Computed values

r2SCAN+rVV10 run on Zr7Sb in P-6m2 finished: unit cell volume = 180.2 Å³, number of formula units Z = 1
DFT-r2SCAN run on Ba2O3 in C2/m, no. 12 finished: unit cell volume (30 atoms) = 564.9 Å³
DFT-r2SCAN run on barium lead sulfide (Ba2PbS3) in P-3m1, no. 164 finished: unit cell volume = 185.3 Å³, number of atoms in the cell = 6
PET-OMat-S (machine-learned potential) run on platinum palladium silicide (PtPdSi2) in Pmn21, no. 31 finished: unit cell volume (8 atoms) = 121.7 Å³, volume per atom = 15.21 Å³
PET-OMat-S (machine-learned potential) run on MgBaSbH in P3m1, no. 156 finished: unit cell volume = 104.1 Å³, number of atoms in the cell = 4, volume per atom = 26.02 Å³
DFT-r2SCAN run on Li6MgSn2 intermetallic in P-3m1, no. 164 finished: unit cell volume (9 atoms) = 160.9 Å³
PBE+D3(BJ) run on ZnMgBr2I2 in Pmm2 finished: unit cell volume (6 atoms) = 199.5 Å³
WC run on Au2RbPSe4 in I222, no. 23 finished: unit cell volume = 446.2 Å³, number of formula units Z = 2
DFT-HSE06 run on aluminum fluoride (AlF3) in C2/c, no. 15 finished: unit cell volume = 178.1 Å³, number of formula units Z = 4, volume per atom = 11.13 Å³
DFT-PBE run on GaIn3PSb3 in Pmm2, no. 25 finished: unit cell volume (8 atoms) = 257.3 Å³
vdW-DF2 run on nickel sulfide (Ni3S4) in R-3m, no. 166 finished: unit cell volume (hexagonal axes) = 365.5 Å³, number of atoms in the cell = 21, volume per atom = 17.41 Å³
DFT-r2SCAN run on zinc cadmium phosphide (ZnCdP4) in Pc, no. 7 finished: unit cell volume = 257.2 Å³, number of formula units Z = 2